DFT results

PtPdSi$_{4}$ (No. 166)
functional: DFT (PBE)
volume of the unit cell (hexagonal axes): 281.0 Å³
number of formula units Z: 3

ordered Cd$_{0.5}$Hg$_{0.25}$Zn$_{0.25}$S (No. 8)
functional: Stillinger-Weber (force field)
unit cell volume (16 atoms): 377.1 Å³
volume per atom: 23.57 Å³

Ba2AuP (Fm-3m)
functional: r²SCAN+rVV10
cell volume: 478.6 Å³
number of formula units Z: 4

Mg3In2S6 (C2)
functional: DFT (r2SCAN)
cell volume V: 443.7 Å³
number of atoms in the cell: 22

ordered ScAl$_{0.5}$In$_{0.5}$O$_{3}$ (No. 146)
functional: DFT (PBEsol)
unit-cell volume (hexagonal axes, 30 atoms): 330.4 Å³
volume per atom: 11.01 Å³

ZrVO3 (R3c)
functional: r²SCAN+U
cell volume (hexagonal axes, Z = 6): 354.3 Å³
volume per atom: 11.81 Å³

TiNbNi$_{2}$Al$_{4}$ (No. 25)
functional: DFT (PBEsol)
cell volume: 113.6 Å³
number of formula units Z: 1
volume per atom: 14.21 Å³

Ca$_{2}$ZnSi (No. 225)
functional: DFT (PBEsol)
unit cell volume (Z = 4): 362.1 Å³
volume per atom: 22.63 Å³

YHfN$_{2}$ (No. 166)
functional: DFT (PBEsol)
conventional cell volume (hexagonal axes, 12 atoms): 151.5 Å³

K$_{2}$AgP (No. 63)
functional: hybrid DFT (HSE06)
unit cell volume: 459.0 Å³
number of formula units Z: 4

nickel oxide (NiO) (No. 129)
functional: DFT (LDA)
cell volume V (4 atoms): 38.14 Å³

Sn$_{4}$GeC$_{3}$ (No. 215)
functional: DFT (PBEsol)
unit cell volume (8 atoms): 149.6 Å³
volume per atom: 18.70 Å³

Na$_{2}$IrO$_{4}$ (No. 12)
functional: DFT (PBEsol)
unit cell volume (Z = 2): 168.2 Å³

Sn$_{2}$HgO$_{2}$Cl$_{2}$ (No. 12)
functional: DFT (r2SCAN)
volume of the unit cell: 312.5 Å³
number of atoms in the cell: 14

strontium metaborate (SrB$_{2}$O$_{4}$) (No. 14)
functional: DFT (r2SCAN)
volume of the conventional unit cell: 282.0 Å³
number of atoms in the cell: 28
volume per atom: 10.07 Å³

MgRu$_{2}$P$_{2}$ (No. 139)
functional: DFT (PBE)
unit cell volume (Z = 2): 150.6 Å³